compound	symmetry	functional	superconducting energy gap [meV]	London penetration depth λL [nm]	coherence length ξ [nm]	renormalized Sommerfeld coefficient γ0(1 + λep) [mJ/(K² mol of formula units)]	D(EF) including both spins [per eV per atom]	unscreened plasma frequency [eV]
Zr3AlN	Cmcm	r2SCAN meta-GGA	0.035	62	1800	8.5	0.53	3.7